Computed values

We ran DFT-r2SCAN on lithium strontium titanium oxide (Li₂SrTiO₄) (P3₁21) and found that its electron density-of-states effective mass is 0.91 m₀, its CB effective density of states at 300 K is 2.2e+19 cm⁻³, its energy separation to the next conduction band is 0.29 eV, its hole effective mass is 10 m₀, its valence-band density-of-states effective mass is 18 m₀ and its hole effective density of states (Nv) at 300 K is 1.9e+21 cm⁻³.
When calcium iron oxide (CaFe₂O₄) (Fd3̄m) is calculated with r²SCAN+U, the electron density-of-states effective mass is 18 m₀, the CB effective density of states at 300 K is 2e+21 cm⁻³, the gap to the next-higher conduction band in the same spin channel is 0.00 eV, the hole effective mass is 7.4 m₀, the valence-band density-of-states effective mass is 12 m₀ and the hole effective density of states (Nv) at 300 K is 9.9e+20 cm⁻³.
We ran r²SCAN+rVV10 on Cd3Se2S (Cc) and found that its electron density-of-states effective mass is 0.11 m₀, its CB effective density of states at 300 K is 9.6e+17 cm⁻³, its energy separation to the next conduction band is 1.73 eV, its hole effective mass is 0.81 m₀, its valence-band density-of-states effective mass is 1.6 m₀ and its hole effective density of states (Nv) at 300 K is 5.2e+19 cm⁻³.
When ordered Ga₀.₅Al₀.₅Br₂ (Pnna) is calculated with r²SCAN+rVV10, the electron density-of-states effective mass is 2.0 m₀, the CB effective density of states at 300 K is 6.9e+19 cm⁻³, the energy separation to the next conduction band is 0.00 eV, the hole effective mass is 3.5 m₀, the valence-band density-of-states effective mass is 6.3 m₀ and the hole effective density of states (Nv) at 300 K is 4e+20 cm⁻³.
We ran r²SCAN+rVV10 on MoWSeS₃ (P3m1) and found that its electron density-of-states effective mass is 2.0 m₀, its CB effective density of states at 300 K is 7e+19 cm⁻³, its energy separation to the next conduction band is 0.00 eV, its hole effective mass is 0.89 m₀, its valence-band density-of-states effective mass is 1.3 m₀ and its hole effective density of states (Nv) at 300 K is 3.9e+19 cm⁻³.
When potassium calcium zirconium selenide (K₂CaZrSe₄) (P2/m) is calculated with r²SCAN+rVV10, the electron density-of-states effective mass is 1.1 m₀, the CB effective density of states at 300 K is 3e+19 cm⁻³, the energy separation to the next conduction band is 1.09 eV, the hole effective mass is 0.57 m₀, the valence-band density-of-states effective mass is 0.78 m₀ and the hole effective density of states (Nv) at 300 K is 1.7e+19 cm⁻³.
We ran r²SCAN+U on lithium thallium vanadium chloride (LiTl₃V₂Cl₉) (C2/m) and found that its electron density-of-states effective mass is 12 m₀, its CB effective density of states at 300 K is 1e+21 cm⁻³, its gap to the next-higher conduction band in the same spin channel is 1.93 eV, its hole effective mass is 28 m₀, its valence-band density-of-states effective mass is 9.7 m₀ and its hole effective density of states (Nv) at 300 K is 7.6e+20 cm⁻³.
We ran DFT-r2SCAN on La₅Si₂BO₁₃ (Pm) and found that its electron density-of-states effective mass is 15 m₀, its CB effective density of states at 300 K is 1.4e+21 cm⁻³, its energy separation to the next conduction band is 0.02 eV, its hole effective mass is 5.8 m₀, its valence-band density-of-states effective mass is 7.1 m₀ and its hole effective density of states (Nv) at 300 K is 4.8e+20 cm⁻³.
We ran DFT-r2SCAN on Ca₃Si₂O₆(OH)₂·2H₂O (Cc) and found that its electron density-of-states effective mass is 0.48 m₀, its CB effective density of states at 300 K is 8.3e+18 cm⁻³, its energy separation to the next conduction band is 1.21 eV, its hole effective mass is 4.5 m₀, its valence-band density-of-states effective mass is 6.3 m₀ and its hole effective density of states (Nv) at 300 K is 3.9e+20 cm⁻³.
We ran DFT-r2SCAN on elpasolite K2LiScF6 (Fm-3m) and found that its electron density-of-states effective mass is 23 m₀, its CB effective density of states at 300 K is 2.8e+21 cm⁻³, its energy separation to the next conduction band is 0.00 eV, its hole effective mass is 4.1 m₀, its valence-band density-of-states effective mass is 15 m₀ and its hole effective density of states (Nv) at 300 K is 1.5e+21 cm⁻³.
When PdK₂Cl₄F₂ (I4/mmm) is calculated with DFT-r2SCAN, the electron density-of-states effective mass is 2.0 m₀, the CB effective density of states at 300 K is 7e+19 cm⁻³, the energy separation to the next conduction band is 0.89 eV, the hole effective mass is 1.4 m₀, the valence-band density-of-states effective mass is 2.8 m₀ and the hole effective density of states (Nv) at 300 K is 1.2e+20 cm⁻³.
When Na2Mn(SO4)2·4H2O (P21/c) is calculated with r²SCAN+U, the electron density-of-states effective mass is 0.33 m₀, the CB effective density of states at 300 K is 4.7e+18 cm⁻³, the gap to the next-higher conduction band in the same spin channel is 1.22 eV, the separation between Ec↑ and Ec↓ is 0.18 eV, the valence-band density-of-states effective mass is 15 m₀ and the hole effective density of states (Nv) at 300 K is 1.4e+21 cm⁻³.
We ran r²SCAN+rVV10 on C12H13N7O3 (P-1) and found that its electron density-of-states effective mass is 8.5 m₀, its CB effective density of states at 300 K is 6.2e+20 cm⁻³, its energy separation to the next conduction band is 0.01 eV, its hole effective mass is 7.4 m₀, its valence-band density-of-states effective mass is 6.3 m₀ and its hole effective density of states (Nv) at 300 K is 3.9e+20 cm⁻³.
When MgZnSe2 (Pmn21) is calculated with r²SCAN+rVV10, the electron density-of-states effective mass is 0.18 m₀, the CB effective density of states at 300 K is 1.9e+18 cm⁻³, the energy separation to the next conduction band is 0.63 eV, the hole effective mass is 1.2 m₀, the valence-band density-of-states effective mass is 1.5 m₀ and the hole effective density of states (Nv) at 300 K is 4.8e+19 cm⁻³.
When cesium strontium dysprosium bromide (CsSrDyBr₆) (P3̄1c) is calculated with r²SCAN+rVV10, the electron density-of-states effective mass is 13 m₀, the CB effective density of states at 300 K is 1.1e+21 cm⁻³, the energy separation to the next conduction band is 0.00 eV, the hole effective mass is 8.3 m₀, the valence-band density-of-states effective mass is 15 m₀ and the hole effective density of states (Nv) at 300 K is 1.4e+21 cm⁻³.
When C₆H₆ClN₃O₂ (Pc) is calculated with r²SCAN+rVV10, the electron density-of-states effective mass is 8.9 m₀, the CB effective density of states at 300 K is 6.7e+20 cm⁻³, the energy separation to the next conduction band is 0.06 eV, the hole effective mass is 3.4 m₀, the valence-band density-of-states effective mass is 3.5 m₀ and the hole effective density of states (Nv) at 300 K is 1.7e+20 cm⁻³.
When cesium lanthanum plutonium sulfide (Cs₂LaPuS₄) (P2/m) is calculated with r²SCAN+rVV10, the electron density-of-states effective mass is 5.7 m₀, the CB effective density of states at 300 K is 3.4e+20 cm⁻³, the gap to the next-higher conduction band in the same spin channel is 0.15 eV, the separation between Ec↑ and Ec↓ is 0.52 eV, the hole effective mass is 4.5 m₀ and the valence-band density-of-states effective mass is 3.0 m₀.
We ran r²SCAN+rVV10 on K3Tl5Br8 (R-3m) and found that its electron density-of-states effective mass is 1.0 m₀, its CB effective density of states at 300 K is 2.7e+19 cm⁻³, its energy separation to the next conduction band is 0.00 eV, its hole effective mass is 0.42 m₀, its valence-band density-of-states effective mass is 0.40 m₀ and its hole effective density of states (Nv) at 300 K is 6.3e+18 cm⁻³.
We ran DFT-r2SCAN on barium copper cadmium sulfide (Ba₂Cu₂Cd₂S₅) (C2/m) and found that its electron density-of-states effective mass is 0.30 m₀, its CB effective density of states at 300 K is 4.1e+18 cm⁻³, its energy separation to the next conduction band is 0.76 eV, its hole effective mass is 1.0 m₀, its valence-band density-of-states effective mass is 1.3 m₀ and its hole effective density of states (Nv) at 300 K is 3.7e+19 cm⁻³.
When strontium gallium bromide (SrGa₂Br₈) (C2/m) is calculated with r²SCAN+rVV10, the electron density-of-states effective mass is 0.47 m₀, the CB effective density of states at 300 K is 8e+18 cm⁻³, the energy separation to the next conduction band is 0.57 eV, the hole effective mass is 4.3 m₀, the valence-band density-of-states effective mass is 8.2 m₀ and the hole effective density of states (Nv) at 300 K is 5.8e+20 cm⁻³.
When silver magnesium fluoride (AgMgF₆) (P3̄1c) is calculated with DFT-r2SCAN, the electron density-of-states effective mass is 17 m₀, the CB effective density of states at 300 K is 1.8e+21 cm⁻³, the gap to the next-higher conduction band in the same spin channel is 0.30 eV, the hole effective mass is 26 m₀, the valence-band density-of-states effective mass is 15 m₀ and the hole effective density of states (Nv) at 300 K is 1.5e+21 cm⁻³.
We ran DFT-r2SCAN on Pb₂As₂O₇ (C2/m) and found that its electron density-of-states effective mass is 0.95 m₀, its CB effective density of states at 300 K is 2.3e+19 cm⁻³, its energy separation to the next conduction band is 1.04 eV, its hole effective mass is 1.0 m₀, its valence-band density-of-states effective mass is 1.7 m₀ and its hole effective density of states (Nv) at 300 K is 5.8e+19 cm⁻³.
We ran DFT-r2SCAN on potassium barium technetium oxide (KBa₂TcO₆) (P2₁/c) and found that its electron density-of-states effective mass is 2.2 m₀, its CB effective density of states at 300 K is 7.9e+19 cm⁻³, its energy separation to the next conduction band is 0.00 eV, its hole effective mass is 7.1 m₀, its valence-band density-of-states effective mass is 12 m₀ and its hole effective density of states (Nv) at 300 K is 1.1e+21 cm⁻³.
We ran r²SCAN+U on BiMnVO5 (P-1) and found that its electron density-of-states effective mass is 5.8 m₀, its CB effective density of states at 300 K is 3.5e+20 cm⁻³, its gap to the next-higher conduction band in the same spin channel is 0.00 eV, its hole effective mass is 4.1 m₀, its valence-band density-of-states effective mass is 5.0 m₀ and its hole effective density of states (Nv) at 300 K is 2.8e+20 cm⁻³.
We ran DFT-r2SCAN on Ba5Re3O15Br (P63cm) and found that its electron density-of-states effective mass is 19 m₀, its CB effective density of states at 300 K is 2.1e+21 cm⁻³, its energy separation to the next conduction band is 0.00 eV, its hole effective mass is 17 m₀, its valence-band density-of-states effective mass is 13 m₀ and its hole effective density of states (Nv) at 300 K is 1.2e+21 cm⁻³.
When C15H11NO2 (P-1) is calculated with r²SCAN+rVV10, the electron density-of-states effective mass is 14 m₀, the CB effective density of states at 300 K is 1.3e+21 cm⁻³, the energy separation to the next conduction band is 0.02 eV, the hole effective mass is 8.9 m₀, the valence-band density-of-states effective mass is 11 m₀ and the hole effective density of states (Nv) at 300 K is 8.8e+20 cm⁻³.
When barium magnesium fluoride (Ba₆Mg₇F₂₆) (Immm) is calculated with DFT-r2SCAN, the electron density-of-states effective mass is 0.52 m₀, the CB effective density of states at 300 K is 9.4e+18 cm⁻³, the energy separation to the next conduction band is 0.58 eV, the hole effective mass is 11 m₀, the valence-band density-of-states effective mass is 11 m₀ and the hole effective density of states (Nv) at 300 K is 9.7e+20 cm⁻³.
We ran r²SCAN+rVV10 on C₈H₁₅Cl₃N₂O₄ (P2₁) and found that its electron density-of-states effective mass is 11 m₀, its CB effective density of states at 300 K is 9.1e+20 cm⁻³, its energy separation to the next conduction band is 0.00 eV, its hole effective mass is 12 m₀, its valence-band density-of-states effective mass is 14 m₀ and its hole effective density of states (Nv) at 300 K is 1.4e+21 cm⁻³.
We ran r²SCAN+rVV10 on C₄H₁₄F₅InN₂ (Ibam) and found that its electron density-of-states effective mass is 1.6 m₀, its CB effective density of states at 300 K is 4.9e+19 cm⁻³, its energy separation to the next conduction band is 1.41 eV, its hole effective mass is 9.9 m₀, its valence-band density-of-states effective mass is 13 m₀ and its hole effective density of states (Nv) at 300 K is 1.2e+21 cm⁻³.
We ran r²SCAN+rVV10 on thallium copper thorium telluride (TlCuThTe₃) (Cmcm) and found that its electron density-of-states effective mass is 1.6 m₀, its CB effective density of states at 300 K is 4.9e+19 cm⁻³, its energy separation to the next conduction band is 0.00 eV, its hole effective mass is 0.90 m₀, its valence-band density-of-states effective mass is 2.8 m₀ and its hole effective density of states (Nv) at 300 K is 1.2e+20 cm⁻³.
We ran DFT-r2SCAN on PbAlO(AsO4) (C2/c) and found that its electron density-of-states effective mass is 2.8 m₀, its CB effective density of states at 300 K is 1.2e+20 cm⁻³, its energy separation to the next conduction band is 0.44 eV, its hole effective mass is 1.4 m₀, its valence-band density-of-states effective mass is 1.7 m₀ and its hole effective density of states (Nv) at 300 K is 5.7e+19 cm⁻³.
We ran r²SCAN+rVV10 on francium rubidium hydride (Fr₂Rb₃H₅) (C2/m) and found that its electron density-of-states effective mass is 0.70 m₀, its CB effective density of states at 300 K is 1.5e+19 cm⁻³, its energy separation to the next conduction band is 0.74 eV, its hole effective mass is 1.2 m₀, its valence-band density-of-states effective mass is 1.4 m₀ and its hole effective density of states (Nv) at 300 K is 4.4e+19 cm⁻³.